DFT results

Calculations on CrOBr (chromium oxybromide) (Pmmn, orthorhombic) with r2SCAN+U+rVV10 yield a μ_0M_s of 0.67 T.